Simulation summary

When a H interstitial defect in Ag8GeS6 in Pna21 is calculated with r²SCAN with HSE06 band edges, the E(0/+) - E_VBM is 1.52 eV and the E_CBM - E(0/+) is 0.01 eV. When Ba6Bi3As in P21/c is calculated with r²SCAN+rVV10, the electron effective mass at 19° from the c axis is 0.19 m_e and the electron effective mass perpendicular to that direction is 0.21 m_e. When Mn3Fe3Ge2 in Pmmm (SL with (m, n) = (1, 1)) is calculated with PET-OMat-S (machine-learned potential), the formation energy from the elements is -0.10 eV/atom. When LaMo2O6 in P21 is calculated with r²SCAN+U, the net magnetization is 0.00 μ_B/atom. We ran r2SCAN on KGaOS in Pmc21 and found that its me*[100] is 0.22 m_e, its electron effective mass along the b axis is 0.41 m_e and its electron mass parallel to the c-axis is 0.48 m_e. We ran HSE06 on BaCa2MgSe4 in Cmcm and found that its theoretical smallest direct band-gap energy Eg,dir is 3.00 eV and its bandgap calculated with spin–orbit coupling (SOC) is 2.68 eV. When Ta2GaC in R-3m is calculated with SevenNet-0 (machine-learned potential), the polycrystalline shear modulus in the Voigt-Reuss-Hill approximation is 52.15 GPa, the Hill Young's modulus EH is 142.2 GPa, the single-crystal elastic constant C11 is 229.9 GPa, the single-crystal elastic constant C12 is 118.9 GPa, the single-crystal elastic constant C13 is 153.5 GPa and the single-crystal elastic constant C33 is 276.1 GPa. We ran r2SCAN on Cs2SrP4O12 in I-4 and found that its absolute value of the nuclear quadrupole coupling constant of strontium is 18.3 MHz, its highest nuclear quadrupole resonance frequency of strontium is 3.05 MHz, its EFG Vzz (P) is -8.34 ×10²¹ V/m² and its asymmetry parameter η of the P EFG tensor is 0.57. We ran HSE06 + spin-orbit coupling on the interface of In0.375Al0.4375Ga0.1875P with GaAs on a (001) GaAs substrate and found that its hole barrier from In0.375Al0.4375Ga0.1875P into GaAs is -0.686 eV, its theoretical band gap Eg of In0.375Al0.4375Ga0.1875P is 2.107 eV and its theoretical band gap Eg of GaAs is 1.304 eV. When TaV4Sb4 in I4/m is calculated with r2SCAN, the Ta 5d partial density of states at the Fermi level per eV per Ta atom is 0.28, the V 3d partial density of states at the Fermi level per eV per V atom is 0.66, the Sb 5s partial density of states at the Fermi level per eV per Sb atom is 0.013 and the Sb 5p partial density of states at the Fermi level per eV per Sb atom is 0.11. When Ca2Pt4CuSb3 in P-4m2 is calculated with r2SCAN, the Sb 5p orbital occupancy per atom is 3.7 and the DOS-weighted average of E − EF over occupied Sb 5p states is -4.14 eV. We ran r2SCAN on Ti4PtN2 in Cmcm and found that its ε1 at 633 nm is -2.2 and its imaginary part of the relative permittivity at 633 nm is 20. We ran r²SCAN+rVV10 on CeH2I3 in P-1 and found that its Ce-site μ_spin magnitude (incl. SOC) is 1.02 μ_B and its total spin magnetic moment with spin-orbit coupling is 0.99 μB per formula unit. We ran HSE06 on Na3TeO3F3 in R3 (at 12 gigapascals) and found that its lowest optical-branch frequency at the BZ center (negative for an imaginary mode) is 148.2 cm^-1. We ran r2SCAN on LuPt/amorphous Al2O3 (remark: a learned potential made the glass; this method failed a lab check: effective work function on HfO₂) and found that its effective work function (EWF) is 3.73 eV. We ran r2SCAN on YNi2Al3 in P6/mmm and found that its resistivity ρa at T = 300 K is 20 μΩ-cm and its ρ (I ∥ c) at 300 K is 9.5 μΩ-cm. We ran r2SCAN on a statistically disordered mixed crystal of SrTixRu1−xO3 (x = 0.75) in Pm-3m and found that its formation energy from the elements is -3.11 eV/atom. When Ba2YTaO6 in C2/m is calculated with r2SCAN, the electron effective mass along the b axis is 0.58 m_e, the electron mass parallel to the c-axis is 0.61 m_e and the me* (⊥ bc) is 1.2 m_e. We ran r2SCAN on Sm2SiO4Se in Pbcm and found that its average self-force constant of Sm is 186 N/m, its average self-force constant of Si is 721 N/m, its average self-force constant of O is 276 N/m and its average self-force constant of Se is 93 N/m. We ran r2SCAN on La4YMg2 in R-3m and found that its intraband plasma frequency is 2.64 eV, its root mean square (RMS) electron velocity on the Fermi surface is 2.89 ×10⁵ m/s, its ρ·λ is 21.4 ×10⁻¹⁶ Ω m², its minimum unscreened plasma frequency is 2.32 eV, its maximum plasma frequency is 2.79 eV and its product of bulk resistivity and mean free path (ρ0λ) along the optimal axis is 19.1 ×10⁻¹⁶ Ω m². When TlInP2S7 in C2 is calculated with HSE06, the theoretical bandgap energy is 2.89 eV. We ran r2SCAN on NdBi2O4Br in P4/mmm and found that its formation energy from the elements is -2.11 eV/atom. When Ca4RuO6 in R-3c (T = 300 K) is calculated with r2SCAN, the size of cubic forces relative to harmonic forces in per cent for classical thermal motion is 15, the Γ_4ph as a percentage of Γ_total for heat-carrying phonons is 7 and the percentage of lattice thermal conductivity from wave-like tunnelling is 12. When Ag8In2Al in C2/m is calculated with r2SCAN, the absolute value of the nuclear quadrupole coupling constant of aluminum is 11.9 MHz and the highest nuclear quadrupole resonance frequency of aluminum is 3.52 MHz. We ran r²SCAN+DMFT at 600 K with a fixed double counting on MgNb4FeGa18 in Cmmm (double counting: fixed, bands: r2scan, kelvin: 600) and found that its smaller of the magnetic-ion shares of the valence and conduction band edge states in DMFT, taken as 0 when no gap exists or a wide band sets it is 0.00 %. When Tl4ScIn3S8 in Cc is calculated with r2SCAN, the theoretical bandgap energy is 2.26 eV. When Rb2YAcSe4 in P2/m is calculated with r²SCAN+rVV10, the V/N is 33.1 A^3/atom. We ran r²SCAN with HSE06 band edges on interstitial V in GaVO4 in Cmcm (in the growth that favours it most) and found that its formation energy at the VBM for charge state +5 is -8.34 eV, its formation energy at the VBM for charge state +4 is -7.57 eV and its formation energy at the VBM for charge state +1 is -0.73 eV. We ran r2SCAN on SrCaNi2H6 in Amm2 and found that its V/N is 10.9 A^3/atom. We ran r2SCAN on Bi7CrSi8O28 in P1 and found that its shear elastic modulus is 43 GPa and its Young's modulus (Y) is 111 GPa. We ran r2SCAN on BaPbF6 in R-3 and found that its energy above the ground-state hull is 0.0 meV/atom, its energy of cohesion is 4.23 eV/atom, its ρ_calc is 6.32 g/cm³ and its ΔHf (incl. SOC) is -2.927 eV/atom. We ran r2SCAN on Ba2Pd4Sb3P in P-4m2 and found that its mean Bader charge on barium atoms is 1.30 e, its mean Bader charge on palladium atoms is -0.50 e, its mean Bader charge on antimony atoms is -0.03 e and its mean Bader charge on phosphorus atoms is -0.50 e.